DFT results

At the G₀W₀@r2SCAN level, hexagonal Ba$_3$(BO$_3$)As (P6$_3$/mmc, No. 194) shows a theoretical fundamental band gap from G₀W₀ of 2.96 eV.

At the G₀W₀@r2SCAN level, weberite-type La$_3$TaO$_7$ (Cmcm, No. 63) shows a theoretical fundamental band gap from G₀W₀ of 5.66 eV. Experimentally, it has a band gap of 4.6 eV (orthorhombic weberite).

According to G₀W₀@r2SCAN, tetragonal MgGa$_2$SnN$_4$ (I$\bar{4}$2m, No. 121) has a theoretical fundamental band gap from G₀W₀ of 2.66 eV.

According to G₀W₀@r2SCAN, triclinic Tl$_4$Al$_2$SiTe$_2$S$_5$ (P$\bar{1}$, No. 2) has a theoretical fundamental band gap from G₀W₀ of 2.05 eV.